{"formula": "Ra2ZrTiO6", "sg": "Fm-3m", "xc": "DFT (r2SCAN)", "volume of the unit cell [Å³]": 568.8, "number of formula units Z": 4, "volume per atom [Å³]": 14.22}
{"formula": "NaCl-type SeY", "xc": "DFT-PBEsol", "unit cell volume [Å³]": 184.4, "number of formula units Z": 4}
{"formula": "ordered Zr0.5Hf0.5N", "sg": "Pmmn", "xc": "DFT-PBEsol", "conventional cell volume (8 atoms) [Å³]": 92.83}
{"formula": "CrO7RuSb", "sg": "P1", "xc": "r2SCAN+U+rVV10", "volume of the unit cell (Z = 6) [Å³]": 663.0}
{"formula": "C54 TiSi2", "sg": "Fddd", "xc": "DFT (r2SCAN)", "cell volume V [Å³]": 335.7, "number of formula units Z": 8}
{"formula": "NaO2Sm", "sg": "Cccm", "xc": "hybrid DFT (HSE06)", "conventional cell volume (Z = 8) [Å³]": 471.7}
{"formula": "Cd2HgSe3", "sg": "Cm", "xc": "HISS+SOC", "unit-cell volume (12 atoms) [Å³]": 341.8, "volume per atom [Å³]": 28.48}
{"formula": "AuO4Re", "sg": "I-4", "xc": "DFT-PBEsol", "unit cell volume (12 atoms) [Å³]": 237.0, "volume per atom [Å³]": 19.75}
{"formula": "GaIn2P3", "sg": "Imm2", "xc": "DFT (r2SCAN)", "volume of the unit cell [Å³]": 285.3, "number of formula units Z": 2, "volume per atom [Å³]": 23.77}
{"formula": "LuO4Y", "sg": "Cm", "xc": "DFT-PBEsol", "unit-cell volume (Z = 2) [Å³]": 148.0}
{"formula": "BiGaSe4", "sg": "Cmmm", "xc": "DFT (r2SCAN)", "volume of the conventional unit cell (12 atoms) [Å³]": 326.8}
{"formula": "SSn2Te", "sg": "P4/mmm", "xc": "optB88-vdW", "cell volume [Å³]": 122.3, "number of formula units Z": 1, "volume per atom [Å³]": 30.59}